| Compound | Symmetry | Method | Calculated bandgap [eV] |
|---|---|---|---|
| FrRb5Zn2O5 | Cm | HSE06 | 2.85 |